First-principles data

compound  symmetry  method  shear modulus [GPa]  Young modulus [GPa]  lateral contraction ratio ν  crystal density [g/cm3]  incompressibility K [GPa]  universal anisotropic index
C12H8CuN5S2  P-1  r2SCAN+rVV10  5.6  14.7  0.32  1.82  11.9  3.8
ordered Hf0.875Zr0.125O2  P1  r2SCAN meta-GGA  117  298  0.27  9.90  220  0.18